DFT results

At the hybrid DFT (HSE06) level, Na₂Cu₂ZrSe₄ [C2/m, #12] shows a lowest zone-center optical phonon frequency (negative if imaginary) of 43.72 1/cm.